DFT results

sodium germanide (C2/c)
functional: r²SCAN
energy above hull: 0.0 meV/atom
cohesive energy: 2.69 eV/atom
density: 3.22 g/cm³
lab value: NaGe (monoclinic, P21/c): density = 3.09 g/cm³

La4N2Te3 (C2/c)
functional: r2SCAN+rVV10
energy above hull: 29 meV/atom
cohesive energy: 5.68 eV/atom
density: 6.21 g/cm³
formation energy with spin-orbit coupling: -1.894 eV/atom

Ba2Cl6Co (P2_1/c)
functional: r2SCAN+U+rVV10
energy above hull: 8 meV/atom
density: 3.89 g/cm³

AuBa8Rh3 (R-3m)
functional: r2SCAN+rVV10
energy above hull: 23 meV/atom
cohesive energy: 3.53 eV/atom
density: 5.24 g/cm³
formation energy with spin-orbit coupling: -0.264 eV/atom

C10H10N4O6Zn (P2_1/c)
functional: r2SCAN+rVV10
energy above hull: 236 meV/atom
cohesive energy: 4.90 eV/atom
density: 2.08 g/cm³

Bi3Mn4O12(NO3) (P312)
functional: r2SCAN+U+rVV10
energy above hull: 0.0 meV/atom
density: 6.58 g/cm³
formation energy with spin-orbit coupling: -1.472 eV/atom

CuMg2V2O8 (P21/c)
functional: r²SCAN
energy above hull: 8 meV/atom
cohesive energy: 5.49 eV/atom
density: 3.95 g/cm³

C18H12ClN2O2Rh (P-1)
functional: r2SCAN+rVV10
energy above hull: 297 meV/atom
cohesive energy: 5.31 eV/atom
density: 1.76 g/cm³